First-principles data

DFT-HSE06 predicts that LiSb(BO3)2 [P21/c] has a theoretical direct gap Eg^dir of 5.55 eV, a theoretical band gap in the presence of spin-orbit coupling of 5.49 eV and a theoretical spin-orbit-corrected direct band-gap energy of 5.56 eV.

r2SCAN+U and HSE06 gives TaV2O6 [P1] a highest electromechanical coupling k² in the thickness-shear mode of 7.7 %, a largest effective transverse piezoelectric coefficient of a clamped film of 1.04 C/m² and a max. energy harvesting FoM of 5.5 GPa.

mBEEF predicts that SrAu2AgZn2 [P-3m1] (remark: doubtful: it includes the strain energy of another functional's geometry) has a formation energy per atom of -0.49 eV atom⁻¹.

DFT-r2SCAN predicts that NbFe4Pt5 [P4/mmm] has an orbital-resolved DOS at EF for Nb 4d (eV⁻¹ per Nb atom) of 0.77, an orbital-resolved DOS at EF for Fe 3d (eV⁻¹ per Fe atom) of 0.83 and an orbital-resolved DOS at EF for Pt 5d (eV⁻¹ per Pt atom) of 0.24.

DFT-HSE06 gives a (100)-oriented Mg2CdTeSe2 surface [Cmc21] (top layer MgSe, then MgSe, from the bulk band edges) a surface ionization potential of 6.52 eV.

r2SCAN+D3(BJ) gives C8H7NO2 [P21] (at 1 GPa) (remark: doubtful: two programs disagree under rVV10) a lattice constant a of 3.676 Å.

DFT-r2SCAN gives the 119Sn Mössbauer parameters of FeSn(BO3)2 [P-1] a Sn isomer shift relative to CaSnO3 or SnO2 of 0.06 mm/s, a quadrupole splitting (QS) at the Sn site of 0.21 mm/s, an electric field gradient Vzz at Sn of -2.54 ×10²¹ V/m² and an electric field gradient asymmetry η at the tin nucleus of 0.29.

r2SCAN+rVV10 predicts that Pu3Br7Cl [P3m1] has a Pu 6d electron count per atom (filled states) of 1.6, a Pu 5f electron count per atom (filled states) of 5.5, an occupied Pu 5f band center relative to the Fermi level of -1.08 eV, a Br 4p electron count per atom (filled states) of 5.3, an occupied Br 4p band center relative to the Fermi level of -4.11 eV and a Cl 3p electron count per atom (filled states) of 5.3.

r2SCAN+D3(BJ) gives HfSn2S4Se2 [C2/m] an effective mass of electrons of 0.81 mₑ.

r2SCAN+DMFT at 600 K predicts that In2Tc2O7 [Fd-3m] (double counting: following, bands: r2scan, kelvin: 600) has a percentage of magnetic-ion-derived states at the poorer edge of the DMFT gap Eg, reported as 0 if Eg is zero or set by a wide band of 59 %.

DFT-HSE06 gives the (01-1) surface of C10H18O4Sn2 [P-1] (ending in H over 2 H (out of 3 H), C, half a plane of H, Sn, HC, H (out of 3 H), C, H, 2 H and H, from the bulk band edges) a surface electron affinity (EA) of 0.90 eV.

DFT-PBEsol gives Mg2Cd2Hg2TeS5 [C2] a lowest optical phonon frequency at Γ (imaginary shown as negative) of 20.86 cm^-1.

DFT-HSE06 predicts that TaW2Se2S4 [P3m1] has a theoretical energy gap of 0.00 eV.

DFT-HSE06 predicts that TlSr2YCu2O7 [P4/mmm] has a maximum magnitude of the atomic-sphere moment μ(Cu) of 0.67 μ_B.

DFT-r2SCAN predicts that Ba2PtAg3Sn4 [P-4m2] has an unscreened Drude plasma energy of 4.73 eV, a minimum principal-axis bare plasma energy ħω_p,min of 2.29 eV, a ħω of the lowest plasmon of 10.99 eV, a plasmonic figure of merit −ε′/ε″ at 633 nm of 0.58, a fraction of incident sunlight absorbed by an opaque specimen of 39 % and a T_lum (film thickness 10 nm) of 43 %.

r2SCAN+rVV10 gives BiGaO3 [Pcca] a theoretical density of 7.90 g/cm3, an energy above the lowest-energy combination of other phases of 16 meV per atom and an E_coh of 4.53 eV atom⁻¹.